First-principles data

When a (012)-oriented surface of orthorhombic RbHg2Cd2As3 in Pmmm is calculated with r2SCAN+rVV10, the γ_surf is 0.32 J/m^2.